First-principles data

orthorhombic InLiSeS [No. 24] by DFT (r2SCAN) → energy above hull (E_hull) 4 meV atom⁻¹, energy of cohesion 3.45 eV per atom, density ρ 3.95 g/cc
monoclinic TlIn2GaBr4 (thallium indium gallium bromide) [No. 10] by r²SCAN+SOC → spin splitting of the valence band 0.00 meV, VB spin-splitting coefficient α 0.00 eV Å, energy separation of the spin-split conduction bands 0.00 meV, spin-splitting strength α in the conduction band 0.00 eV Å
glassy gallium-germanium-selenium (15 at.% Ga, 30 at.% Ge and 55 at.% Se) by r²SCAN+rVV10 (remark: a learned potential made the glass; this method failed its lab check; its conductivities tend to be low) → Allen-Feldman thermal conductivity at 300 K 0.201 W/m·K, thermal diffusivity D at T = 300 K 0.137 mm²/s
A-site-ordered perovskite Mn4Cu3PrO12 by hybrid DFT (HSE06) (remark: 4f levels left out) → theoretical band gap in one spin channel 3.33 eV
InSe(0001) [P-6m2] deposited on orthorhombic Cs2P3(111) by r²SCAN+rVV10 → W_sep 0.270 J/m^2, shortest interatomic distance across the interface 3.63 Å, potential step due to the interface dipole 1.89 eV
SrPtF6 [R-3] by r²SCAN0 → mean atomic volume 16.1 Å3/atom
Ra2YCu2CoO7 [Pmmm] by r²SCAN+U → electron mass parallel to the b-axis 0.27 m0, electron effective mass along a 1.8 m0, electron effective mass along c 8.4 m0
monoclinic BiPCl [No. 12] by r²SCAN+rVV10 → energy above hull (E_hull) 0.0 meV atom⁻¹, energy of cohesion 3.02 eV per atom, density ρ 5.74 g/cc, E_form (SOC) -0.482 eV per atom
rhombohedral Li4Pa3PuSe8 (lithium protactinium plutonium selenide) [No. 166] by DFT (r2SCAN) → closest Li–Se contact distance 2.79 Å, closest Pa–Se contact distance 2.90 Å, closest Pu–Se contact distance 2.94 Å
orthorhombic InWN3 (indium tungsten nitride) [No. 33] by DFT (r2SCAN) → theoretical band-gap energy 1.85 eV
rhombohedral PbSnTe2 (lead tin telluride) [No. 166] by r²SCAN+rVV10 → Te 5s PDOS per atom integrated over occupied states 1.8, centroid of the occupied Te 5s PDOS (E_VBM = 0) -11.31 eV, Te 5p PDOS per atom integrated over occupied states 4.4, centroid of the occupied Te 5p PDOS (E_VBM = 0) -2.70 eV
C11H8N2S [P21] by r²SCAN+rVV10 → single-crystal elastic constant C44 5.3 GPa, single-crystal elastic constant C55 5.4 GPa, single-crystal elastic constant C66 3.3 GPa, single-crystal elastic constant C15 0.1 GPa, single-crystal elastic constant C25 -1.3 GPa, single-crystal elastic constant C35 4.5 GPa
orthorhombic CdAsP [No. 24], substitutional Si on the P site (SiP) by r²SCAN with HSE06 band edges → (+/-) defect level above the top of the valence band 0.25 eV, (+/-) defect level below the bottom of the conduction band 0.90 eV
monoclinic Tm2Na2B2TeO10 [No. 14] by DFT (r2SCAN) → square root of the a-axis mean-square displacement of Na at 298 K 0.122 Å, b-axis RMS displacement of Na at 298 K 0.118 Å, rms thermal displacement of Na atoms parallel to c at 298 K 0.139 Å, square root of the a-axis mean-square displacement of Tm at 298 K 0.065 Å, b-axis RMS displacement of Tm at 298 K 0.063 Å, rms thermal displacement of Tm atoms parallel to c at 298 K 0.062 Å
rhombohedral GeP2S6 [No. 146], at a temperature of 600 K by r²SCAN+rVV10 → phonon thermal conductivity in the a direction inside one 100 nm grain 2.9 W/m·K, κL along b in a single 100 nm grain 2.9 W/m·K, grain-interior phonon thermal conductivity parallel to c at 100 nm grain size 0.66 W/m·K
cubic Ba2SrRhO6 (barium strontium rhodium oxide) [No. 225] by r²SCAN+SOC → magnetocrystalline anisotropy constant 0.17 MJ/m³, magnetocrystalline anisotropy energy 0.16 meV per magnetic atom